SevenNet-l3i5+D3(BJ) (machine-learned potential) predicts that Ba2ZrPbO6 (space group I4/m) has a unit cell volume of 311.3 Å³ and a number of formula units Z of 2. r2SCAN gives Sc3Hf2In3 (space group Immm) a unit cell volume (16 atoms) of 358.2 Å³. LDA predicts that filled β-cristobalite-type CsTaN2 has a unit cell volume (32 atoms) of 686.0 Å³. r2SCAN predicts that CaMg2Ag4 (space group I4/mmm) has a unit cell volume (Z = 2) of 284.0 Å³. PET-OMat-S (machine-learned potential) predicts that Mn3Sn (space group P63/mmc) has a unit cell volume of 104.8 Å³, a number of formula units Z of 2 and a volume per atom of 13.10 Å³. PBE predicts that HfZr3S8 (space group P-43m) has a unit cell volume of 248.2 Å³ and a number of atoms in the cell of 12. PET-OMat-S (machine-learned potential) gives zinc tantalate (space group P42/mnm) a unit cell volume of 213.6 Å³ and a number of atoms in the cell of 18. r2SCAN predicts that Mn2Ni5Sn (space group Pbam) has a unit cell volume of 199.4 Å³ and a number of atoms in the cell of 16. PET-OMAD-S (machine-learned potential) gives CsLiTeBr5Cl (space group P1) a unit cell volume (9 atoms) of 330.3 Å³ and a volume per atom of 36.70 Å³. SOGGA gives Cs2Pb2Br3Cl3 (space group Cm) a unit cell volume of 696.0 Å³ and a number of atoms in the cell of 20. LDA predicts that MgCdSe2 (space group P-4m2) has a unit cell volume of 105.3 Å³ and a number of atoms in the cell of 4. r2SCAN+rVV10 gives AlSiSe (space group R-3m) a unit cell volume (hexagonal axes, 18 atoms) of 421.4 Å³.